Calculated properties

Task: estimate the r²SCAN result for monoclinic Sr2PuO5 in C2/c.
Answer: electron effective mass m* 9.70 m_0

Q: What does r²SCAN give for orthorhombic Tb2ZrSe5 in Pnma?
A: The electron effective mass m* is 0.78 m_0.

Q: What does r²SCAN give for hexagonal Ba3ZnTiWO9 in P63mc?
A: The electron effective mass m* is 1.70 m_0.

Q: What does r²SCAN give for Ra2CmF8 in C2/m?
A: The electron effective mass m* is 6.40 m_0.

Task: estimate the GGA-PBEsol result for tetragonal ScGeTaO6 in P42nm.
Answer: electron effective mass m* 1.03 m_0

Task: estimate the r²SCAN result for triclinic Ga2Si2S3O3 in P1.
Answer: electron effective mass m* 0.64 m_0

Task: estimate the r²SCAN result for rhombohedral K4La3PuO8 in R-3m.
Answer: electron effective mass m* 8.00 m_0

Q: What does r2SCAN+rVV10 give for triclinic C12H26Cl4N2O2Pt in P-1?
A: The electron effective mass m* is 2.40 m_0.

Task: estimate the rev-vdW-DF2 result for trigonal Ga3AlSe2S2 in P3m1 ([1-100] axis strained uniaxially by -1.2%).
Answer: electron effective mass m* 0.49 m_0

When unstrained In2O3 (Ia-3) is measured, the electron mass is 0.3 m_e (crystalline).
Q: What does HSE06 give for corundum-type In2O3 in R-3c (+4.5% shear strain between [1-100] and [11-20])?
A: The electron effective mass m* is 0.20 m_0.

Task: estimate the MS0 result for tetragonal K3AgBr2 in I4/mmm.
Answer: electron effective mass m* 0.53 m_0

Q: What does r²SCAN give for KCaBe2(BO3)2F in P-31c?
A: The electron effective mass m* is 0.59 m_0.

Task: estimate the r²SCAN result for orthorhombic CsAuTe in Cmcm.
Answer: electron effective mass m* 0.46 m_0

Task: estimate the rVV10 result for C2H10BN in P21/c (at 3 GPa).
Answer: electron effective mass m* 0.98 m_0

Task: estimate the r2SCAN+rVV10 result for SrEuGeSe4 in Ama2.
Answer: electron effective mass m* 0.51 m_0

Task: estimate the r²SCAN result for monoclinic RbTaP2O8 in C2/m (remark: doubtful).
Answer: electron effective mass m* 1.33 m_0

Task: estimate the r²SCAN result for trigonal K2SnAs2O6 in P-3m1.
Answer: electron effective mass m* 0.59 m_0

Q: What does vdW-DF2 give for trigonal MgYCuAs2 in P3m1?
A: The electron effective mass m* is 0.63 m_0.

Q: What does r²SCAN give for monoclinic Na2Li2PtO4 in C2/m?
A: The electron effective mass m* is 2.04 m_0.

Q: What does r2SCAN+rVV10 give for triclinic C7H6N6O2 in P-1?
A: The electron effective mass m* is 12.00 m_0.

Task: estimate the r²SCAN result for monoclinic AcTc2O8Br in C2/m.
Answer: electron effective mass m* 1.90 m_0

Q: What does r2SCAN+rVV10 give for triclinic BaAg2RuBr8 in P-1?
A: The electron effective mass m* is 8.70 m_0.

Q: What does r2SCAN+rVV10 give for orthorhombic Cs2SbAs in Imm2?
A: The electron effective mass m* is 0.27 m_0.

Q: What does r2SCAN+rVV10 give for BaAlSiN3 in P21?
A: The electron effective mass m* is 0.54 m_0.

Q: What does r²SCAN give for rhombohedral CdGaAsSe in R3m?
A: The electron effective mass m* is 0.05 m_0.

Task: estimate the r2SCAN+rVV10 result for monoclinic Cs4AgAuP2 in C2/m.
Answer: electron effective mass m* 0.38 m_0

Q: What does r²SCAN give for monoclinic LiCe2Ag3S6 in C2/m?
A: The electron effective mass m* is 42.00 m_0.

Task: estimate the r2SCAN+U+rVV10 result for NaTl3MnCl6 in R-3c.
Answer: electron effective mass m* 1.10 m_0

Q: What does r²SCAN give for monoclinic BaCaB2O5 in P21/c?
A: The electron effective mass m* is 0.52 m_0.

Task: estimate the optB88-vdW result for rhombohedral MnSiO3 in R-3 (remark: doubtful).
Answer: electron effective mass m* 7.26 m_0

Task: estimate the r2SCAN+D3(BJ) result for trigonal Sn4SiS4Se6 in P3m1.
Answer: electron effective mass m* 0.55 m_0

Task: estimate the optB88-vdW result for trigonal KGeO6I in P312.
Answer: electron effective mass m* 0.65 m_0